First-principles data

Crystal; Symmetry; Functional; Result
TiHf3CN3; P4/mmm, no. 123; BEEF-vdW; "cell volume 91.64 Å³; number of atoms in the cell 8"
NiScLaS3; P21/m, no. 11; r²SCAN+rVV10; "unit cell volume 234.1 Å³; number of atoms in the cell 12; volume per atom 19.51 Å³"
ZnSiBi2; I-42d, no. 122; r²SCAN+SOC; unit cell volume (16 atoms) 493.2 Å³
BiMg2I; P-3m1, no. 164; r²SCAN+rVV10; "conventional cell volume 246.5 Å³; number of atoms in the cell 8; volume per atom 30.81 Å³"
NbHfCo4Si4; Cmmm, no. 65; GGA-PBE; "conventional cell volume 261.9 Å³; number of atoms in the cell 20"
CoRuSi2; P4/mmm, no. 123; PET-OMat-S (machine-learned potential); "conventional cell volume 47.06 Å³; number of atoms in the cell 4"
β-GaS; -; optB86b-vdW; "volume of the conventional unit cell (Z = 4) 175.0 Å³; volume per atom 21.88 Å³"
Mg2NaCsP2; P4mm, no. 99; r²SCAN; conventional cell volume (6 atoms) 163.1 Å³
Ga4BP5; R3m, no. 160; GGA-PBEsol; "cell volume V (hexagonal axes) 551.0 Å³; number of atoms in the cell 30; volume per atom 18.37 Å³"
ScHoO2Cl2; P21/m, no. 11; r²SCAN+rVV10; "cell volume V 459.6 Å³; number of atoms in the cell 24"
Mn2YAsN; Cmcm, no. 63; r²SCAN; "unit cell volume (Z = 4) 300.8 Å³; volume per atom 15.04 Å³"
Sr2LuNbO6; P21/c; r²SCAN+D3(BJ); "unit cell volume 272.9 Å³; number of formula units Z 2"
CuRb2F5; P4/mmm, no. 123; r²SCAN; volume of the conventional unit cell (8 atoms) 146.2 Å³
Zn8Se2TeS5; Pm, no. 6; Stillinger-Weber (force field); "unit-cell volume 349.4 Å³; number of formula units Z 1"
FeSi2; C2/m, no. 12; GGA-PBEsol; "volume of the unit cell 143.4 Å³; number of formula units Z 4"
Cd3Na2Si3O10; C2/c, no. 15; r²SCAN; volume of the unit cell (72 atoms) 925.2 Å³